Simulation summary

According to DFT-r2SCAN, rhombohedral GaInAg₂ (space group R3m) has an absolute value of eQV_zz/h at the gallium nucleus of 24.6 MHz and a highest zero-field quadrupole resonance frequency of the Ga nuclei of 12.3 MHz.
According to DFT-r2SCAN, tetragonal manganese aluminum (space group I4₁/amd) has an absolute value of eQV_zz/h at the aluminum nucleus of 4.74 MHz and a highest zero-field quadrupole resonance frequency of the Al nuclei of 1.42 MHz.
According to DFT-r2SCAN, cubic Ir₇Hf₄Ge₆ (space group Im3̄m) has an absolute value of eQV_zz/h at the germanium nucleus of 5.00 MHz and a highest zero-field quadrupole resonance frequency of the Ge nuclei of 0.834 MHz.
According to DFT-r2SCAN, tetragonal Ru₅CrTa₂B₂ (space group P4/mbm) has an absolute value of eQV_zz/h at the chromium nucleus of 6.13 MHz, a highest zero-field quadrupole resonance frequency of the Cr nuclei of 3.07 MHz, an EFG Vzz (B) of -0.17 ×10²¹ V/m², an EFG asymmetry parameter η at the B site of 0.95, an absolute value of eQV_zz/h at the boron nucleus of 0.172 MHz and a highest zero-field quadrupole resonance frequency of the B nuclei of 0.098 MHz.
According to r²SCAN+rVV10, KLaCdBr6 (space group P-31c) has an absolute value of eQV_zz/h at the lanthanum nucleus of 9.87 MHz, a highest zero-field quadrupole resonance frequency of the La nuclei of 2.11 MHz, an EFG Vzz (Cd) of -0.69 ×10²¹ V/m², an EFG asymmetry parameter η at the Cd site of 0.00, an EFG Vzz (Br) of 11.2 ×10²¹ V/m² and an EFG asymmetry parameter η at the Br site of 0.97.
At the r²SCAN+U level, double perovskite In₂MnNiO₆ shows an absolute value of eQV_zz/h at the manganese nucleus of 14.2 MHz, a highest zero-field quadrupole resonance frequency of the Mn nuclei of 3.78 MHz, an EFG Vzz (In) of -9.10 ×10²¹ V/m², an EFG asymmetry parameter η at the In site of 0.72, an absolute value of eQV_zz/h at the indium nucleus of 170 MHz and a highest zero-field quadrupole resonance frequency of the In nuclei of 27.1 MHz.
At the DFT-r2SCAN level, Ti2Ir3Ga2 (space group R-3m) shows an absolute value of eQV_zz/h at the gallium nucleus of 29.2 MHz and a highest zero-field quadrupole resonance frequency of the Ga nuclei of 14.6 MHz.
According to DFT-r2SCAN, monoclinic Ti₂CuSe₄ (space group C2/m) has an absolute value of eQV_zz/h at the titanium nucleus of 10.6 MHz and a highest zero-field quadrupole resonance frequency of the Ti nuclei of 2.26 MHz.
At the DFT-r2SCAN level, monoclinic V₆NS₂ (space group C2/m) shows an absolute value of eQV_zz/h at the sulfur nucleus of 3.42 MHz and a highest zero-field quadrupole resonance frequency of the S nuclei of 1.84 MHz.
According to DFT-r2SCAN, Sc2PtAl3 (space group R-3m) has an absolute value of eQV_zz/h at the aluminum nucleus of 3.25 MHz and a highest zero-field quadrupole resonance frequency of the Al nuclei of 0.928 MHz.
At the r²SCAN+U level, monoclinic CoLi₂P₂O₇ (space group C2/c) shows an absolute value of eQV_zz/h at the cobalt nucleus of 168 MHz, a highest zero-field quadrupole resonance frequency of the Co nuclei of 36.0 MHz, an EFG Vzz (P) of 6.00 ×10²¹ V/m² and an EFG asymmetry parameter η at the P site of 0.49.
At the r²SCAN+rVV10 level, orthorhombic CdLaCsSe₃ (space group Cmcm) shows an absolute value of eQV_zz/h at the lanthanum nucleus of 23.7 MHz, a highest zero-field quadrupole resonance frequency of the La nuclei of 4.61 MHz, an EFG Vzz (Cd) of -7.95 ×10²¹ V/m² and an EFG asymmetry parameter η at the Cd site of 0.03.
According to r²SCAN+U, tetragonal CrZnAc₂O₆ (space group P4/mmm) has an absolute value of eQV_zz/h at the chromium nucleus of 15.8 MHz, a highest zero-field quadrupole resonance frequency of the Cr nuclei of 7.90 MHz, an EFG Vzz (Ac) of 7.93 ×10²¹ V/m² and an EFG asymmetry parameter η at the Ac site of 0.47.
At the DFT-r2SCAN level, tetragonal AlInMnS₄ (space group I4̄) shows an absolute value of eQV_zz/h at the indium nucleus of 38.3 MHz, a highest zero-field quadrupole resonance frequency of the In nuclei of 6.38 MHz, an EFG Vzz (Al) of -0.05 ×10²¹ V/m², an EFG asymmetry parameter η at the Al site of 0.09, an absolute value of eQV_zz/h at the aluminum nucleus of 0.179 MHz and a highest zero-field quadrupole resonance frequency of the Al nuclei of 0.053 MHz.
According to DFT-r2SCAN, Mn3Ga2Al2 (space group C2/m) has an absolute value of eQV_zz/h at the aluminum nucleus of 2.20 MHz and a highest zero-field quadrupole resonance frequency of the Al nuclei of 0.656 MHz.
At the r²SCAN+U level, tetragonal Mn₂La₂BaO₇ (space group I4/mmm) shows an absolute value of eQV_zz/h at the lanthanum nucleus of 78.4 MHz, a highest zero-field quadrupole resonance frequency of the La nuclei of 16.8 MHz, an EFG Vzz (Mn) of 1.37 ×10²¹ V/m², an EFG asymmetry parameter η at the Mn site of 0.00, an absolute value of eQV_zz/h at the manganese nucleus of 10.9 MHz and a highest zero-field quadrupole resonance frequency of the Mn nuclei of 3.27 MHz.